Calculated properties

According to r²SCAN+rVV10, monoclinic In2Ag2TeS3 (No. 5) has a conventional cell volume of 419.7 Å³, a number of formula units Z of 2 and a volume per atom of 26.23 Å³. At the PET-MAD-S 1.6 (machine-learned potential) level, tetragonal Lu3O4Br (No. 123) shows a conventional cell volume of 128.6 Å³ and a number of atoms in the cell of 8. According to r²SCAN, monoclinic PbAg2GeF8 (No. 10) has a conventional cell volume of 176.3 Å³ and a number of formula units Z of 1. At the PBE+U level, tetragonal VZnAgO4 (No. 91) shows a conventional cell volume (Z = 4) of 335.2 Å³.